DFT results

r2SCAN predicts that orthorhombic indium(III) arsenate (Pnma, orthorhombic) has an energy above the convex hull of 7 meV per atom, a crystal binding energy relative to isolated atoms of 4.36 eV/atom and a density ρ of 5.25 g cm⁻³.

r²SCAN+rVV10 predicts that monoclinic C12H8N2O4Se (C2/c, monoclinic) has an energy above the convex hull of 483 meV per atom, a crystal binding energy relative to isolated atoms of 5.02 eV/atom and a density ρ of 1.93 g cm⁻³.

r2SCAN predicts that monoclinic NaNpN2 (C2/m, monoclinic) has an energy above the convex hull of 0.0 meV per atom, a crystal binding energy relative to isolated atoms of 4.91 eV/atom, a density ρ of 7.90 g cm⁻³ and an energy of formation including the spin-orbit interaction of -1.176 eV/atom.

r²SCAN+rVV10 gives orthorhombic chromium(VI) oxide (Pnma, orthorhombic) an energy above the convex hull of 64 meV per atom, a crystal binding energy relative to isolated atoms of 4.71 eV/atom and a density ρ of 3.06 g cm⁻³. Experiment gives CrO3 (Ama2) a cohesive energy of 1733.6 kJ/mol (298 K) and a density of 2.82 g/cm³ (single crystal, X-ray density, X-ray diffraction).

r2SCAN predicts that monoclinic CsPb(BF4)3 (Cm, monoclinic) has an energy above the convex hull of 18 meV per atom, a crystal binding energy relative to isolated atoms of 4.99 eV/atom, a density ρ of 3.61 g cm⁻³ and an energy of formation including the spin-orbit interaction of -3.042 eV/atom.

r²SCAN+rVV10 predicts that monoclinic KBN2H6 (P2_1, monoclinic) has an energy above the convex hull of 211 meV per atom, a crystal binding energy relative to isolated atoms of 3.39 eV/atom and a density ρ of 1.53 g cm⁻³.

r²SCAN+rVV10 predicts that monoclinic K2PbPuSe4 (P2/m, monoclinic) has an energy above the convex hull of 0.0 meV per atom, a crystal binding energy relative to isolated atoms of 3.82 eV/atom, a density ρ of 5.79 g cm⁻³ and an energy of formation including the spin-orbit interaction of -1.359 eV/atom.

r2SCAN predicts that tetragonal Rb2Cu2TiS4 (P4_2/mcm, tetragonal) has an energy above the convex hull of 0.0 meV per atom, a crystal binding energy relative to isolated atoms of 4.11 eV/atom and a density ρ of 3.79 g cm⁻³.

r²SCAN+rVV10 predicts that monoclinic Cs2Sm2USe6 (C2/m, monoclinic) (remark: 4f levels left out) has an energy above the convex hull of 1 meV per atom, a density ρ of 5.43 g cm⁻³, a net moment of the non-4f electrons of 0.00 μB per formula unit and an energy of formation including the spin-orbit interaction of -1.888 eV/atom.

r²SCAN+rVV10 gives monoclinic C10H12N2O5 (P2_1, monoclinic) an energy above the convex hull of 202 meV per atom, a crystal binding energy relative to isolated atoms of 4.86 eV/atom and a density ρ of 1.71 g cm⁻³.

r²SCAN+U gives orthorhombic KVOF3 (Pnma, orthorhombic) an energy above the convex hull of 0.0 meV per atom and a density ρ of 3.05 g cm⁻³.

r²SCAN+rVV10 gives triclinic C10H20CdN10O10 (P-1, triclinic) an energy above the convex hull of 149 meV per atom, a crystal binding energy relative to isolated atoms of 4.50 eV/atom and a density ρ of 1.97 g cm⁻³.